DFT results

Mg2Cd4S3Se3 (space group Cm) by HISS → unit cell volume 495.0 Å³, number of atoms in the cell 24, volume per atom 20.62 Å³
CdI2-type VCl2 (space group P-3m1) by vdW-DF-cx → unit cell volume 61.29 Å³, number of formula units Z 1, volume per atom 20.43 Å³
ScCa$_{2}$TaO$_{6}$ (scandium calcium tantalum oxide) (space group P4/mmm, #123) by r2SCAN → unit cell volume (10 atoms) 129.3 Å³, volume per atom 12.93 Å³
Sn(TeO3)2 (space group P21/c) by PBE → unit cell volume 342.2 Å³, number of formula units Z 2, volume per atom 19.01 Å³
Zr$_{2}$HfTaC$_{2}$N$_{2}$ (space group C2/m, #12) by HSE06 → unit cell volume (32 atoms) 379.3 Å³
HfTi$_{3}$O$_{8}$ (hafnium titanium oxide) (space group C2/m, #12) by GFN1-xTB (tight binding) → unit cell volume 232.7 Å³, number of atoms in the cell 24
Mg$_{6}$TeSe$_{5}$ (space group C2/m, #12) by PET-OMat-S (machine-learned potential) → unit cell volume (Z = 2) 525.1 Å³
iron(III) niobate (FeNbO$_{4}$) (space group Pmma, #51) by r²SCAN+U → unit cell volume 150.1 Å³, number of atoms in the cell 12
silica (SiO$_{2}$) (space group I$\bar{4}$2d, #122) by HSE06 → unit cell volume (Z = 4) 185.7 Å³
ScV3O6 (space group R3) by r2SCAN → unit cell volume (hexagonal axes) 314.4 Å³, number of atoms in the cell 30
intermetallic YMgPtAu (space group F$\bar{4}$3m, #216) by r2SCAN → unit cell volume (Z = 4) 313.6 Å³
InAl$_{3}$B$_{2}$As$_{6}$ (space group P3m1, #156) by N12 → unit cell volume 240.7 Å³, number of atoms in the cell 12
mercury polonide (HgPo) (space group P3$_{1}$21, #152) by PET-MAD-S 1.6 (machine-learned potential) → unit cell volume 206.5 Å³, number of formula units Z 3
CuSiPS (space group R3m, #160) by PBEsol → unit cell volume (hexagonal axes) 209.5 Å³, number of formula units Z 3
Na$_{4}$Ta$_{3}$NbO$_{12}$ (sodium tantalum niobium oxide) (space group Im$\bar{3}$m, #229) by LDA → unit cell volume 481.2 Å³, number of formula units Z 2
SrEu(CN$_{2}$)Br$_{2}$ (space group Cm, #8) by r2SCAN → unit cell volume 318.2 Å³, number of formula units Z 2